Calculated properties

| Formula | Symmetry | System | Functional | Remark | Formation energy [eV] |
|---|---|---|---|---|---|
| Ti$_{4}$CuAl | P4/mmm | neutral Ti-on-Cu antisite defect ($\mathrm{Ti_{Cu}}$), 24-atom simulation cell, with respect to the elemental phases | vdW-DF | doubtful: it includes the strain energy of another functional's geometry | 1.13 |